Calculations on MgY₂CrB (P4/mmm, #123) with hybrid DFT (HSE06) yield a cell volume of 113.5 Å³, a number of atoms in the cell of 5 and a volume per atom of 22.71 Å³.

Calculations on Nb₂VMo (P4/mmm, #123) with mBEEF yield a volume of the unit cell (Z = 1) of 63.50 Å³ and a volume per atom of 15.87 Å³.

Calculations on InAl₄P₄N (Imm2, #44) with DFT (r2SCAN) yield a unit cell volume of 382.4 Å³ and a number of formula units Z of 2.

Calculations on RbUCl₄ (C2/c, #15) with r2SCAN+U yield a cell volume (24 atoms) of 774.2 Å³ and a volume per atom of 32.26 Å³.